DFT results

We ran DFT (r2SCAN) on PtGaSi [P4/nmm] and found that its states at Fermi level with spin-orbit coupling is 0.31 per eV per atom.

When the V-W-Mo compound VWMo4 [No. 65] is calculated with DFT (r2SCAN), the states at Fermi level with spin-orbit coupling is 0.46 per eV per atom.

We ran r2SCAN+rVV10 on the tin telluride SnTe2 [No. 166] and found that its states at Fermi level with spin-orbit coupling is 0.35 per eV per atom.

We ran DFT (r2SCAN) on the Mg-Co-Sn compound MgCo2Sn2 [No. 59] and found that its states at Fermi level with spin-orbit coupling is 0.55 per eV per atom.

We ran DFT (r2SCAN) on Hf2Ni2Cu [Immm] and found that its states at Fermi level with spin-orbit coupling is 0.67 per eV per atom and its cohesive energy with spin-orbit coupling is 5.39 eV/atom.

We ran DFT (r2SCAN) on UAu2Si2 [P4/nmm] and found that its states at Fermi level with spin-orbit coupling is 0.52 per eV per atom.

When the Ga-Sn-Bi compound GaSn2Bi [No. 160] is calculated with r2SCAN+rVV10, the states at Fermi level with spin-orbit coupling is 0.45 per eV per atom.

We ran DFT (r2SCAN) on the W-Mn-Ir compound WMnIr6 [No. 187] and found that its states at Fermi level with spin-orbit coupling is 0.53 per eV per atom and its cohesive energy with spin-orbit coupling is 6.45 eV/atom.

We ran DFT (r2SCAN) on the strontium nickel rhodium antimonide Sr2NiRh4Sb3 [No. 115] and found that its states at Fermi level with spin-orbit coupling is 0.60 per eV per atom.

When the Mo-Cr-Rh-Ir compound MoCrRhIr [No. 47] is calculated with DFT (r2SCAN), the states at Fermi level with spin-orbit coupling is 0.74 per eV per atom.

We ran DFT (r2SCAN) on Ca3RuIn3Sn2 [P-62m] and found that its states at Fermi level with spin-orbit coupling is 0.65 per eV per atom.

We ran DFT (r2SCAN) on the titanium bismuth antimonide Ti4BiSb [No. 65] and found that its states at Fermi level with spin-orbit coupling is 0.64 per eV per atom.

When the Mg-Pt-Ag compound MgPtAg [No. 12] is calculated with DFT (r2SCAN), the states at Fermi level with spin-orbit coupling is 0.29 per eV per atom.

We ran DFT (r2SCAN) on the platinum boride Pt3B [No. 17] and found that its states at Fermi level with spin-orbit coupling is 0.47 per eV per atom and its cohesive energy with spin-orbit coupling is 5.61 eV/atom.

When rock-salt PuTe is calculated with r2SCAN+rVV10, the states at Fermi level with spin-orbit coupling is 1.00 per eV per atom.

We ran DFT (r2SCAN) on the Ti-W-Cr compound TiWCr2 [No. 225] and found that its states at Fermi level with spin-orbit coupling is 0.86 per eV per atom and its cohesive energy with spin-orbit coupling is 4.70 eV/atom.

When Pd5Te2 [C2/m] is calculated with DFT (r2SCAN), the states at Fermi level with spin-orbit coupling is 0.53 per eV per atom.

We ran DFT (r2SCAN) on the strontium palladium gold germanide SrPdAuGe2 [No. 119] and found that its states at Fermi level with spin-orbit coupling is 0.44 per eV per atom.

We ran DFT (r2SCAN) on the Y-Ir-Pd-Al compound Y3Ir2PdAl3 [No. 189] and found that its states at Fermi level with spin-orbit coupling is 0.55 per eV per atom.

We ran DFT (r2SCAN) on the Ba-Au-Zn-Al compound Ba2Au3Zn4Al [No. 115] and found that its states at Fermi level with spin-orbit coupling is 0.47 per eV per atom.

We ran DFT (r2SCAN) on the hafnium chromium boride HfCrB2 [No. 38] and found that its states at Fermi level with spin-orbit coupling is 0.07 per eV per atom and its cohesive energy with spin-orbit coupling is 6.05 eV/atom.

We ran DFT (r2SCAN) on the platinum gold boride Pt2AuB2 [No. 139] and found that its states at Fermi level with spin-orbit coupling is 0.23 per eV per atom.

We ran DFT (r2SCAN) on Ca3Pt3CuAs4 [Pmmm] and found that its states at Fermi level with spin-orbit coupling is 0.24 per eV per atom.

When SrIrPdGa2 [P4/nmm] is calculated with DFT (r2SCAN), the states at Fermi level with spin-orbit coupling is 0.40 per eV per atom.

We ran DFT (r2SCAN) on the calcium nickel palladium antimonide Ca2Ni3PdSb4 [No. 115] and found that its states at Fermi level with spin-orbit coupling is 0.51 per eV per atom.

When the Hf-Nb compound HfNb3 [No. 71] is calculated with DFT (r2SCAN), the states at Fermi level with spin-orbit coupling is 1.42 per eV per atom and the cohesive energy with spin-orbit coupling is 6.23 eV/atom.

We ran DFT (r2SCAN) on HfTiCSe [No. 187] and found that its states at Fermi level with spin-orbit coupling is 0.23 per eV per atom.

When Ag3HfCl8 [C222] is calculated with r2SCAN+rVV10, the states at Fermi level with spin-orbit coupling is 0.37 per eV per atom.

We ran DFT (r2SCAN) on Hf2Cr2Si2C [No. 12] and found that its states at Fermi level with spin-orbit coupling is 0.59 per eV per atom and its cohesive energy with spin-orbit coupling is 5.65 eV/atom.

When the Pd-Au-Zn compound PdAuZn [No. 107] is calculated with DFT (r2SCAN), the states at Fermi level with spin-orbit coupling is 0.32 per eV per atom.

We ran DFT (r2SCAN) on Nb4SbS8 [No. 194] and found that its states at Fermi level with spin-orbit coupling is 0.29 per eV per atom.

We ran DFT (r2SCAN) on the ytterbium cobalt hydride YbCoH4 [No. 63] and found that its states at Fermi level with spin-orbit coupling is 0.95 per eV per atom.